Sr₂Cu₂ThSe₅ (C2/m) / r²SCAN+rVV10 / unit-cell volume (20 atoms) 493.2 Å³ / volume per atom 24.66 Å³
Nd₈Ti₉O₂₄S₆ (C2/m) / r2SCAN meta-GGA / unit-cell volume (94 atoms) 1391 Å³
SrGe₂ (I4₁/amd) / vdW-DF2 / unit-cell volume 345.0 Å³ / number of atoms in the cell 12 / volume per atom 28.75 Å³
Ag₂GeS₃ (Cmc2₁) / DFT (PBEsol) / unit-cell volume 518.6 Å³ / number of atoms in the cell 24
TaIrZn (P6₃/mmc) / DFT (PBE) / unit-cell volume 91.74 Å³ / number of atoms in the cell 6
CdZnSb₄ (F222) / vdW-DF-cx / unit-cell volume 714.7 Å³ / number of formula units Z 4
ordered SrMg₀.₅Zn₀.₅ (R3m) / SevenNet-0 (machine-learned potential) / unit-cell volume (hexagonal axes, 12 atoms) 464.9 Å³ / volume per atom 38.75 Å³
Li₇AgO₄ (P-43m) / r2SCAN meta-GGA / unit-cell volume (12 atoms) 111.0 Å³ / volume per atom 9.252 Å³
LaIrRh (Imma) / r2SCAN meta-GGA / unit-cell volume (12 atoms) 226.3 Å³
Be2TeSe (I-42d) / r2SCAN meta-GGA / unit-cell volume 316.6 Å³ / number of atoms in the cell 16 / volume per atom 19.79 Å³
MgIn₂SnAs₄ (P1) / r2SCAN meta-GGA / unit-cell volume 448.7 Å³ / number of formula units Z 2
In₃AlGa₂N₆ (P31m) / SCAN / unit-cell volume 159.0 Å³ / number of atoms in the cell 12
InB₅P₃As₃ (Cm) / GFN1-xTB (tight binding) (remark: doubtful: it relaxed to a cell whose proportions differ from the given one's by over 8%) / unit-cell volume (Z = 2) 354.2 Å³
Cd3Hg2SSe4 (R3m) / DFT (PBEsol) / unit-cell volume (hexagonal axes, 30 atoms) 835.1 Å³
LiTiIrSn (F-43m) / DFT-LDA / unit-cell volume (Z = 4) 239.0 Å³ / volume per atom 14.94 Å³
Ca₂Ru₂Ga (Immm) / r2SCAN meta-GGA / unit-cell volume 207.3 Å³ / number of formula units Z 2
HfPt₂Au (I4/mmm) / vdW-DF2 / unit-cell volume 148.3 Å³ / number of formula units Z 2 / volume per atom 18.54 Å³
VS₂ (I4/m) / r2SCAN meta-GGA / unit-cell volume 481.9 Å³ / number of atoms in the cell 24
Sn₆Ge₅Pb (P3m1) / r2SCAN meta-GGA / unit-cell volume (Z = 1) 365.7 Å³
Hf₃Te₂ (I4/mmm) / optB86b-vdW / unit-cell volume 244.6 Å³ / number of formula units Z 2
LiAlS₂ (I-42d) / SCAN+rVV10 / unit-cell volume 311.3 Å³ / number of atoms in the cell 16
ZrCu (P-6m2) / r2SCAN meta-GGA / unit-cell volume 35.74 Å³ / number of formula units Z 1
Mn2TiSe4 (P-1) / r2SCAN meta-GGA / unit-cell volume (7 atoms) 146.9 Å³
Ni₁₄CuZn₅N₄ (P4/m) / r2SCAN meta-GGA / unit-cell volume (Z = 1) 251.5 Å³